Simulation summary

Within r2SCAN with HSE06 band edges, Li on Zn's site in Ag2CdZn3Ga2S8 (P1) (site 1a at 0.49 0.83 0.76, in the growth that favours it most) is found to have an E_f(q = +1, EF = E_VBM) of 1.26 eV, an E_f(q = 0, EF = E_VBM) of 1.15 eV and an E_f(q = -1, EF = E_VBM) of 1.28 eV.

Within r2SCAN+rVV10 with HSE06 band edges, a Sm atom occupying a Cd lattice site (Sm_Cd) in ordered CdTe₀.₅Se₀.₅ (I-42d, tetragonal) (at the chemical potential limit most favorable to the defect) is found to have an E_f(q = +1, EF = E_VBM) of 0.31 eV and an E_f(q = 0, EF = E_VBM) of 1.76 eV.

Within r2SCAN with HSE06 band edges, a H interstitial defect (Hᵢ) in Na₂BeSiO₄ (P2₁/c, monoclinic) (at the chemical potential limit most favorable to the defect) is found to have an E_f(q = +1, EF = E_VBM) of -1.78 eV, an E_f(q = 0, EF = E_VBM) of 3.50 eV and an E_f(q = -1, EF = E_VBM) of 7.50 eV.

Fe on In's site in bixbyite In2O3 (Ia-3) (site 8a at 0 0 0, in the growth that favours it most) was studied in r2SCAN with HSE06 band edges, where its E_f(q = +2, EF = E_VBM) equals -1.73 eV, its E_f(q = +1, EF = E_VBM) equals -0.69 eV, its E_f(q = 0, EF = E_VBM) equals 0.61 eV and its E_f(q = -1, EF = E_VBM) equals 4.13 eV.

Within r2SCAN with HSE06 band edges, a Pb atom occupying a Bi lattice site (Pb_Bi) in Ca₂BiO₂(AsO₄) (Cmc2₁, orthorhombic) (at the chemical potential limit most favorable to the defect) is found to have an E_f(q = 0, EF = E_VBM) of 0.59 eV and an E_f(q = -1, EF = E_VBM) of 2.30 eV.

Pb on Ge's site in diamond-cubic Ge (Fd-3m) (in the growth that favours it most) was studied in r2SCAN with HSE06 band edges, where its E_f(q = 0, EF = E_VBM) equals 0.93 eV.

An O self-interstitial (Oᵢ) in NaCaSiO₃(OH) (P2₁, monoclinic) (at the chemical potential limit most favorable to the defect) was studied in r2SCAN with HSE06 band edges (remark: further charges may be stable), where its E_f(q = +1, EF = E_VBM) equals 1.30 eV, its E_f(q = 0, EF = E_VBM) equals 2.52 eV, its E_f(q = -1, EF = E_VBM) equals 5.80 eV and its E_f(q = -2, EF = E_VBM) equals 8.49 eV.

Within r2SCAN with HSE06 band edges, an Al atom occupying a Si lattice site (Al_Si) in Ag₂HgSiS₄ (I-42m, tetragonal) (at the chemical potential limit most favorable to the defect) is found to have an E_f(q = +2, EF = E_VBM) of 1.39 eV, an E_f(q = +1, EF = E_VBM) of 1.06 eV, an E_f(q = 0, EF = E_VBM) of 1.09 eV and an E_f(q = -1, EF = E_VBM) of 1.18 eV.

Ce substituting for Bi in Sr2Bi2O5 (#11) (site 2e at 0.62 0.25 0.04, in the growth that favours it most) was studied in r2SCAN with HSE06 band edges (remark: further charges may be stable), where its E_f(q = +1, EF = E_VBM) equals -0.68 eV.

Mg on Y's site in BaYAgTe3 (Cmcm) (in the growth that favours it most) was studied in r2SCAN+rVV10 with HSE06 band edges, where its E_f(q = 0, EF = E_VBM) equals 0.78 eV and its E_f(q = -1, EF = E_VBM) equals 0.80 eV.

Within r2SCAN with HSE06 band edges, a Ta atom occupying a Ti lattice site (Ta_Ti) in K₂TiO₃ (Cmcm, orthorhombic) (at the chemical potential limit most favorable to the defect) (remark: further charges may be stable) is found to have an E_f(q = +1, EF = E_VBM) of -3.56 eV.

Within r2SCAN with HSE06 band edges, a Ho atom occupying a La lattice site (Ho_La) in La₂Zn₂O₅ (Pnma, orthorhombic) (at the chemical potential limit most favorable to the defect) is found to have an E_f(q = 0, EF = E_VBM) of 0.49 eV.

Within r2SCAN with HSE06 band edges, a S atom occupying a N lattice site (S_N) in Sr₅Ge₂N₆ (C2/c, monoclinic) (Wyckoff position 8f (0.22, 0.07, 0.44), chemical potentials set by the host's decomposition products) is found to have an E_f(q = -1, EF = E_VBM) of 4.59 eV.

Within r2SCAN+rVV10 with HSE06 band edges, interstitial H in KLi2AsSe4 (I-42m) (in the growth that favours it most) is found to have an E_f(q = +1, EF = E_VBM) of 0.44 eV.

A Mn atom occupying a Mg lattice site (Mn_Mg) in CuMgInTe₃ (Cm, monoclinic) (at the chemical potential limit most favorable to the defect) was studied in r2SCAN+rVV10 with HSE06 band edges, where its E_f(q = -1, EF = E_VBM) equals 1.77 eV.

The N vacancy (V_N) in Ga₇BN₈ (Cm, monoclinic) (4b lattice site, (x, y, z) = (0.08, 0.28, 0.53), growth limit where this defect forms most easily) was studied in r2SCAN with HSE06 band edges (remark: further charges may be stable), where its E_f(q = +2, EF = E_VBM) equals -1.48 eV, its E_f(q = +1, EF = E_VBM) equals -1.21 eV and its E_f(q = -1, EF = E_VBM) equals 5.47 eV.

Within r2SCAN+rVV10 with HSE06 band edges, the S vacancy (V_S) in K₃PaSn₂S₆ (C2/m, monoclinic) (most favourable growth environment for this defect, position 4i, (x, y, z) = (0.26, 0, 0.71)) (remark: further charges may be stable) is found to have an E_f(q = +2, EF = E_VBM) of 0.63 eV and an E_f(q = +1, EF = E_VBM) of 1.41 eV.

Within r2SCAN with HSE06 band edges, Al on Zn's site in Mg3ZnS4 (P-43m) (in the growth that favours it most) is found to have an E_f(q = +1, EF = E_VBM) of -2.62 eV, an E_f(q = 0, EF = E_VBM) of 1.40 eV and an E_f(q = -1, EF = E_VBM) of 5.50 eV.

Dy vacancy in BaDy2PdO5 (P4/mbm) (in the growth that favours it most) was studied in r2SCAN with HSE06 band edges (remark: further charges may be stable), where its E_f(q = -1, EF = E_VBM) equals 5.17 eV, its E_f(q = -2, EF = E_VBM) equals 5.34 eV and its E_f(q = -3, EF = E_VBM) equals 6.30 eV.

Within r2SCAN with HSE06 band edges, F on O's site in SbO2F (Cc) (site 4a at 0.07 0.08 0.75, in equilibrium with the phases into which the crystal would decompose) (remark: further charges may be stable) is found to have an E_f(q = +1, EF = E_VBM) of -2.21 eV and an E_f(q = -1, EF = E_VBM) of 4.85 eV.

Within r2SCAN with HSE06 band edges, Al on Zn's site in ZnP2S6 (C2/c) (in the growth that favours it most) is found to have an E_f(q = +1, EF = E_VBM) of -0.63 eV, an E_f(q = 0, EF = E_VBM) of 1.25 eV and an E_f(q = -1, EF = E_VBM) of 2.91 eV.

O vacancy in SnNb2O6 (C2/c) (site 8f at 0.07 0.08 0.59, in the growth that favours it most) was studied in r2SCAN with HSE06 band edges (remark: further charges may be stable), where its E_f(q = 0, EF = E_VBM) equals 2.21 eV.

O vacancy in Sr2O(CN2) (R-3m) (in the growth that favours it most) was studied in r2SCAN with HSE06 band edges (remark: further charges may be stable), where its E_f(q = +2, EF = E_VBM) equals -4.11 eV, its E_f(q = +1, EF = E_VBM) equals -2.40 eV and its E_f(q = 0, EF = E_VBM) equals 0.92 eV.

A Ga-on-Ag antisite defect (Ga_Ag) in Ag₂GaAlS₄ (I-4, tetragonal) (2a site at x = 0, y = 0, z = 0, growth conditions giving the lowest defect formation energy) was studied in r2SCAN with HSE06 band edges (remark: further charges may be stable), where its E_f(q = +2, EF = E_VBM) equals -1.36 eV, its E_f(q = +1, EF = E_VBM) equals 0.06 eV and its E_f(q = 0, EF = E_VBM) equals 1.57 eV.